DFT results

Task: estimate the r²SCAN+rVV10 result for the Au(111)/N-terminated ε-Fe2N-type Ta2N(−12−11) interface.
Answer: equilibrium wetting angle θeq 10.6 degrees and separation between the metal and substrate slabs 1.73 Å